When Ca3Mn2Si4O14 in No. 15 is calculated with r²SCAN+U, the elastic stiffness C44 is 16.6 GPa, the elastic stiffness C55 is 63.8 GPa, the elastic stiffness C66 is 36.4 GPa, the elastic stiffness C15 is 0.7 GPa, the elastic stiffness C25 is 17.8 GPa and the elastic stiffness C35 is 5.5 GPa.
When Ca3Zn2As4 in C2/m is calculated with r²SCAN, the elastic stiffness C44 is 41.9 GPa, the elastic stiffness C55 is 35.7 GPa, the elastic stiffness C66 is 25.9 GPa, the elastic stiffness C15 is 2.3 GPa, the elastic stiffness C25 is -0.2 GPa and the elastic stiffness C35 is 10.2 GPa.
When ordered NiGe0.75Si0.25 in No. 11 is calculated with r²SCAN, the elastic stiffness C46 is 1.6 GPa.
When Co5ZnGa4 in No. 123 is calculated with r²SCAN, the elastic stiffness C11 is 239 GPa, the elastic stiffness C12 is 120 GPa, the elastic stiffness C13 is 115 GPa, the elastic stiffness C33 is 258 GPa, the elastic stiffness C44 is 123 GPa and the elastic stiffness C66 is 125 GPa.